Computed values

crystal; space group; theory; result
Sr2MgSbAs; Cmc21; PET-OMat-S (machine-learned potential); "GH 22.40 GPa; aggregate Young's modulus Y (VRH) 55.53 GPa; maximum phonon frequency at Γ (simulation cell) 245.7 cm⁻¹; Sr2MgSb2–Sr2MgAs2 mixing energy (Cmc21 endmembers as reference) -2.053 meV per atom; Poisson's ratio νH in the Hill approximation 0.239; polycrystalline longitudinal sound velocity 3.988 km s⁻¹"
SrMnIn3; Pm-3m, no. 221; PBEsol; "GH 26.10 GPa; aggregate Young's modulus Y (VRH) 67.04 GPa; maximum phonon frequency at Γ (simulation cell) 294.4 cm⁻¹; largest local spin magnetic moment μ_spin 2.354 Bohr magnetons; Poisson's ratio νH in the Hill approximation 0.285; polycrystalline longitudinal sound velocity 3.715 km s⁻¹"
CaHfSi2O7; C2, no. 5; SevenNet-0+D3(BJ) (machine-learned potential); "GH 60.44 GPa; aggregate Young's modulus Y (VRH) 158.0 GPa; Poisson's ratio νH in the Hill approximation 0.307; polycrystalline longitudinal sound velocity 6.785 km s⁻¹; transverse sound velocity vt of the polycrystalline aggregate 3.580 km s⁻¹; Debye temperature (elastic) 515.1 K"
HfTi2Zn3; P-3m1, no. 164; PET-OMat-S (machine-learned potential); "GH 49.06 GPa; aggregate Young's modulus Y (VRH) 128.6 GPa; second-order elastic constant C11 206.7 GPa; second-order elastic constant C12 76.58 GPa; second-order elastic constant C13 56.07 GPa; second-order elastic constant C33 229.1 GPa"
zircon-type LuVO4; I41/amd; PET-MAD-S 1.6+D3(BJ) (machine-learned potential); "GH 55.02 GPa; aggregate Young's modulus Y (VRH) 146.1 GPa; second-order elastic constant C11 262.3 GPa; second-order elastic constant C12 56.67 GPa; second-order elastic constant C13 83.36 GPa; second-order elastic constant C33 307.4 GPa"
La4In2O; I4/mmm, no. 139; SevenNet-0 (machine-learned potential); "GH 10.52 GPa; aggregate Young's modulus Y (VRH) 29.58 GPa; second-order elastic constant C11 101.9 GPa; second-order elastic constant C12 55.41 GPa; second-order elastic constant C13 32.32 GPa; second-order elastic constant C33 59.07 GPa"
Ta4Pd3Au; Pm, no. 6; MACE-MPA-0 (machine-learned potential); "GH 26.46 GPa; aggregate Young's modulus Y (VRH) 75.76 GPa; Poisson's ratio νH in the Hill approximation 0.431; polycrystalline longitudinal sound velocity 3.801 km s⁻¹; transverse sound velocity vt of the polycrystalline aggregate 1.319 km s⁻¹; Debye temperature (elastic) 173.9 K"
Ag2InGaTeSe3; P1, no. 1; PBEsol; "GH 16.10 GPa; aggregate Young's modulus Y (VRH) 43.90 GPa; maximum phonon frequency at Γ (simulation cell) 229.3 cm⁻¹; Ag2In2TeSe3–Ag2Ga2TeSe3 mixing energy (C2 endmembers as reference) 0.996 meV per atom; Poisson's ratio νH in the Hill approximation 0.363; polycrystalline longitudinal sound velocity 3.577 km s⁻¹"